Calculated properties

V4Nb5 (space group I4/mmm); PBEsol; cell volume V: 279.5 Å³; number of formula units Z: 2
Ta2MoCo20B6 (space group Fm-3m); r²SCAN; cell volume V (Z = 4): 1157 Å³
Y4P3Se (space group I4/mmm); LAK; cell volume V: 379.2 Å³; number of formula units Z: 2
NaMgH3 (space group R-3c); r²SCAN; cell volume V (hexagonal axes, Z = 6): 330.9 Å³; volume per atom: 11.03 Å³
Mg2CdN2 (space group C2/m); HSE06; cell volume V: 290.4 Å³; number of formula units Z: 4
orthorhombic tridymite (SiO2) (space group C2221); BKS (force field); cell volume V: 355.6 Å³; number of formula units Z: 8; volume per atom: 14.82 Å³
ScGa5N6 (space group P-4m2); PBEsol; cell volume V (12 atoms): 141.9 Å³
CsCl-type BaS; r²SCAN; cell volume V: 56.31 Å³; number of atoms in the cell: 2